With r²SCAN, we obtain for Sr4Ag3In [Pmm2] a volume of the conventional unit cell of 262.1 Å³ and a number of atoms in the cell of 8.
With r²SCAN, we obtain for Ag2F6GaLi [P21/c, No. 14] a conventional cell volume (20 atoms) of 232.4 Å³ and a volume per atom of 11.62 Å³.
Calculations on Pb5Sn4Te10 [C2/m, No. 12] with r²SCAN yield a cell volume (38 atoms) of 1302 Å³.
Calculations on ZnCdBr4 [P2221] with optB88-vdW yield a cell volume of 377.3 Å³, a number of atoms in the cell of 12 and a volume per atom of 31.44 Å³.
With r²SCAN, we obtain for LiO4TlW [F-43m, No. 216] a volume of the conventional unit cell (28 atoms) of 584.1 Å³.
With MACE-MPA-0 (machine-learned potential), we obtain for O4OsRb2 [I-42m, No. 121] (remark: doubtful: it relaxed to a cell whose proportions differ from the given one's by over 8%) a unit cell volume (14 atoms) of 364.7 Å³ and a volume per atom of 26.05 Å³.
Calculations on Eu2HfO6Zr [I4/m, No. 87] with GGA-PBE yield a cell volume of 278.4 Å³ and a number of atoms in the cell of 20.
With r²SCAN, we obtain for Mo5W3 [Im-3m, No. 229] a volume of the unit cell of 251.8 Å³ and a number of formula units Z of 2.
With r²SCAN, we obtain for Cd3MgSSe3 [P1, No. 1] a cell volume (8 atoms) of 218.5 Å³.
With GGA-PBEsol, we obtain for MgTiO3 [Imma] a unit cell volume of 202.7 Å³ and a number of atoms in the cell of 20.
Calculations on Cd4S3Se [Pm-3m, No. 221] with GGA-PBEsol yield a unit cell volume of 161.8 Å³ and a number of atoms in the cell of 8.
Calculations on InO3Sc [P63/mmc, No. 194] with r²SCAN yield a unit-cell volume (Z = 2) of 128.0 Å³.
With vdW-DF3-opt2, we obtain for Ba2N [R-3m] a volume of the conventional unit cell (hexagonal axes, Z = 3) of 303.3 Å³.
With r²SCAN, we obtain for Y2CuZnP2O2 [P-4m2] a unit cell volume (8 atoms) of 126.9 Å³.
Calculations on BrCdI5InTl [P1, No. 1] with GGA-PBEsol yield a unit-cell volume (Z = 1) of 353.1 Å³ and a volume per atom of 39.24 Å³.
With DFT-LDA, we obtain for Ge2Si5Sn [Pmm2, No. 25] a cell volume V (8 atoms) of 174.2 Å³.
With r²SCAN, we obtain for Li2MgSn [F-43m] a volume of the conventional unit cell of 311.3 Å³ and a number of formula units Z of 4.
Calculations on MnNaO4P [R-3, No. 148] with r²SCAN+U yield a cell volume (hexagonal axes, 42 atoms) of 554.4 Å³.
Calculations on Fe3Si [Pm-3m, No. 221] with MACE-MPA-0 (machine-learned potential) yield a conventional cell volume of 45.02 Å³, a number of atoms in the cell of 4 and a volume per atom of 11.25 Å³.
Calculations on Hg2Mg5Sr [Immm, No. 71] with r²SCAN yield a volume of the conventional unit cell (Z = 2) of 400.0 Å³.
Calculations on ClF2Na [R-3m, No. 166] with GGA-PBEsol yield a conventional cell volume (hexagonal axes) of 205.5 Å³ and a number of atoms in the cell of 12.
Calculations on Mg2STe [P63mc] with PBEsol+D3(BJ) yield a unit cell volume of 216.2 Å³ and a number of atoms in the cell of 8.
With PET-MAD-S 1.6 (machine-learned potential), we obtain for Sc2Ge [P4/nmm] a unit cell volume of 125.4 Å³ and a number of atoms in the cell of 6.
With r²SCAN, we obtain for As2P4Pd3 [Pbca, No. 61] a unit cell volume of 630.4 Å³, a number of atoms in the cell of 36 and a volume per atom of 17.51 Å³.
Calculations on AuBa4CrO6 [Cmcm, No. 63] with PBE+U yield a cell volume of 927.4 Å³ and a number of formula units Z of 4.
Calculations on tetragonal BaTiO3 [P4mm] with DFT-LDA yield a volume of the unit cell (Z = 1) of 61.44 Å³.
With PET-OMat-S (machine-learned potential), we obtain for PtSi2Zr [Pmn21, No. 31] a cell volume (8 atoms) of 127.2 Å³.
Calculations on K4O5Rh [I4, No. 79] with r²SCAN yield a unit cell volume of 345.8 Å³ and a number of atoms in the cell of 20.
Calculations on AlIrTiW [F-43m, No. 216] with GGA-PBEsol yield a unit cell volume (16 atoms) of 232.6 Å³ and a volume per atom of 14.54 Å³.
With EAM (force field), we obtain for Pd3Pt [I4/mmm, No. 139] a unit cell volume (Z = 2) of 116.9 Å³.
With r²SCAN, we obtain for MgNpO6Ru [Cmm2, No. 35] a unit cell volume (72 atoms) of 842.4 Å³.
Calculations on Ag7TlSe [I4/mmm] with r²SCAN+rVV10 yield a unit cell volume (Z = 4) of 699.5 Å³.